Simulation summary

Within r2SCAN shifted to the HSE06 gap, trigonal GaPaSnO₆ in #163 is found to have a refractive index at long wavelengths of 1.99, an electronic permittivity of 3.97, a refractive index at 589 nm of 2.03, a birefringence at long wavelengths of 0.008, a birefringence at 589 nm of 0.007 and a Abbe number of 39. LiCe2Cl6 in P21/c was studied in r2SCAN+U, where its energy of formation equals -2.5 eV per atom. Within r2SCAN+rVV10, tetragonal Hg₄BeSe₅(2 1 0) surface in #82 is found to have a surface energy of 0.4 J/m². tetragonal Ca₄Bi₂Te in #122 (at 300 K) was studied in r2SCAN+rVV10, where its lattice thermal conductivity within one 100 nm grain (a) equals 1.0 W/(m K), its lattice thermal conductivity within one 100 nm grain (b) equals 1.0 W/(m K) and its lattice thermal conductivity within one 100 nm grain (c) equals 1.1 W/(m K). The Cs vacancy in trigonal CsK₂Ho(PO₄)₂ in #164 was studied in r2SCAN with HSE06 band edges (remark: further charges may be stable), where its unpaired electrons (charge 0) equals 1 and its unpaired electrons (charge -1) equals 0.00. orthorhombic La₇Sn₃N₂ in #65 was studied in r²SCAN, where its electrons per atom (filled shells, La 5d) equals 1.9, its band centre from the Fermi level (filled shells, La 5d) equals -2.01 eV, its electrons per atom (filled shells, La 4f) equals 0.2, its band centre from the Fermi level (filled shells, La 4f) equals -1.83 eV, its electrons per atom (filled shells, Sn 5s) equals 1.4 and its band centre from the Fermi level (filled shells, Sn 5s) equals -7.09 eV. cubic Ba₂MnNbS₆ in #225 was studied in r²SCAN, where its largest spin moment within a sphere equals 3.75 μB. Within r²SCAN, rhombohedral Mg₃MoO₆ in #146 is found to have a volume of 10 Å³ per atom. Within r2SCAN and HSE06, GdBiO3 in Cm is found to have an elastic constant (C44) of 30.3 GPa, an elastic constant (C55) of 24.2 GPa, an elastic constant (C66) of 22.3 GPa, an elastic constant (C15) of 6.4 GPa, an elastic constant (C25) of -0.4 GPa and an elastic constant (C35) of 12.6 GPa. Ba5Bi3 in P63/mcm was studied in r2SCAN, for its lowest face, where its surface energy equals 0.40 J/m² and its work function equals 1.57 eV. Within r2SCAN+rVV10, a-Si₂₄.₈Ba₁₂.₈O₆₂.₄ (remark: a learned potential made the glass; this method failed its lab check; its conductivities tend to be low) is found to have a Allen-Feldman thermal conductivity (600 K) of 0.638 W/(m K). orthorhombic Co₂Ni in #62 (double counting: fixed, kelvin: 600) was studied in PBEsol+DMFT at 600 K with a fixed double counting, where its magnetic ions' share of the states at the poorer edge of the gap by DMFT, taken as 0 if there is no gap or a wide band sets it equals 0.00 %.